crystal, space group, system, functional, remark, result
Mg₄B₆O₁₂Te, I4̄3m, (111) slab, r²SCAN, -, surface energy 1.18 J/m2
Ag₃ThI₂Br₆, C2/m, -, r2SCAN+rVV10, -, partial DOS of Ag 4d states at E_F per eV and Ag atom 0.62; partial DOS of Th 6d states at E_F per eV and Th atom 0.12; partial DOS of Th 5f states at E_F per eV and Th atom 0.065; partial DOS of I 5p states at E_F per eV and I atom 1.50; partial DOS of Br 4p states at E_F per eV and Br atom 0.29
Bi3Mn on amorphous ZrO2, -, -, r²SCAN, a learned potential made the glass; this method failed a lab check: effective work function on HfO₂, "effective gate work function φ_m,eff 4.322 eV"
Ti₃GaH, Pm3̄m, -, r²SCAN, -, Re(ε) at 633 nm -3.1; imaginary part of the dielectric constant at a wavelength of 633 nm 17
SrPd₃AuIn, P6̄m2, -, r²SCAN, -, electric field gradient V_zz at Sr 2.67 ×10²¹ V/m²; EFG asymmetry (Sr) 0.00; modulus of the strontium nuclear quadrupole coupling e²Qq/h 19.7 MHz; highest Sr NQR frequency 3.29 MHz; electric field gradient V_zz at Pd -7.99 ×10²¹ V/m²
La₂CuAlO₆, P2₁/c, -, r2SCAN+U, -, "maximum magnetic moment on an individual atom 0.87 Bohr magnetons; μ_0M_s 0.00 T; lowest energy among non-FM spin configurations, referenced to FM -223 meV per magnetic atom"
Ti₃Pd₅, Ibam, -, r²SCAN, -, ⟨ε_2^inter⟩ (800–2500 nm) 33
Dy₂Au₂In, P4/mbm, "(201) slab, terminated by Au over Dy", r²SCAN, -, E_vac − E_F 3.51 eV
Mg₂Mn(PO₄)₂, P2₁/c, "(131̄) slab, terminated by O over O, O and O", r2SCAN+U, -, surface energy 0.93 J/m2
strontium zinc silicate, P4̄2₁m, lithium at the strontium position, r2SCAN with HSE06 band edges, further charges may be stable, (-1/0) defect level above the top of the valence band 1.23 eV; (-1/0) defect level below the bottom of the conduction band 4.58 eV
F-43m ZnTe(110) on Pbca PdSe2(001), -, -, r2SCAN+rVV10, -, ideal work of separation 0.23 J/m2; shortest interfacial contact distance 3.41 Å; interface dipole -0.14 eV
KMnAmWO6, P21, -, r2SCAN+U, -, mean atomic volume 12.8 Å³/atom
Pd₆SbAs₂, C2/m, -, r²SCAN, -, theoretical band gap with SOC 0.00 eV
ordered K₀.₅Na₀.₅NiO₂, P1, -, r2SCAN+U, -, mean atomic volume 13.6 Å³/atom
CaFe2O4-type strontium indate, -, "fluorine at the oxygen position, 4c site (0.48, 0.25, 0.28)", r2SCAN with HSE06 band edges, further charges may be stable, (0/+1) defect level above the top of the valence band 3.44 eV; (0/+1) defect level below the bottom of the conduction band 0.02 eV
ZrTi₇Ni₅, Imm2, -, r²SCAN, -, spin polarization ratio at the Fermi level -5 %
ordered W₀.₈₇₅Mo₀.₁₂₅, R3̄m, -, r²SCAN, -, bulk modulus B 314 GPa
Sc₄Ni₃Ga, R3̄m, -, r²SCAN, -, mean atomic volume 16.4 Å³/atom
YHfNi₂Al₄, Amm2, "neutral vacant yttrium site, 32-atom cell, chemical potentials of the pure elements", SevenNet-0 (machine-learned potential), -, energy of formation 2.44 eV
zinc thiogallate, P4̄2m, -, r²SCAN, -, rms vibrational amplitude of zinc in the c direction at 298 K 0.098 Å; r.m.s. amplitude of thermal vibration of Zn transverse to the c-axis at T = 298 K 0.108 Å; rms vibrational amplitude of gallium in the c direction at 298 K 0.099 Å; r.m.s. amplitude of thermal vibration of Ga transverse to the c-axis at T = 298 K 0.093 Å; rms vibrational amplitude of sulfur in the c direction at 298 K 0.095 Å; r.m.s. amplitude of thermal vibration of S transverse to the c-axis at T = 298 K 0.096 Å
RaCaAs₂, P6̄m2, -, HSE06, -, theoretical energy gap 0.34 eV
B33 HfNi, -, -, r²SCAN, -, pressure shift rate of the highest-frequency vibrational mode 2.7 cm-1/GPa; mode Grüneisen parameter γ(ω_max) 1.93; min. Grüneisen γ (modes ≥ 50 cm-1) 1.5; K 161 GPa
Ca5Se4Te, I4/m, -, r²SCAN, -, ΔH_f -2.22 eV atom⁻¹
V12IrPt3, Pmmm, -, r²SCAN, -, plasma energy 2.58 eV; Fermi-surface rms average of v_F 1.80 ×10⁵ m/s; ρ_0λ product 15.0 ×10⁻¹⁶ Ω m²; min. plasma freq. 2.32 eV; maximum plasma frequency 2.78 eV; product of bulk resistivity and mean free path (ρ_0λ) along the optimal axis 13.2 ×10⁻¹⁶ Ω m²